First-principles data

At the EAM (force field) level, Ti2MoNi (P4/mmm) shows an arithmetic mean of the Voigt and Reuss shear moduli of 59.96 GPa, a polycrystalline Young's modulus (Hill) of 157.3 GPa, a c11 of 199.7 GPa, a c12 of 112.6 GPa, a c13 of 117.6 GPa and a c33 of 164.9 GPa. At the HSE06 + spin-orbit coupling level, p-type carriers in Cu2MgTiSe4 (I-42m) shows a thermopower at 900 K for a doping level of 1e+18 cm⁻³ of 807 μV K⁻¹, a thermopower at 900 K for a doping level of 1e+19 cm⁻³ of 609 μV K⁻¹, a thermopower at 900 K for a doping level of 1e+20 cm⁻³ of 411 μV K⁻¹ and a thermopower at 900 K for a doping level of 1e+21 cm⁻³ of 215 μV K⁻¹.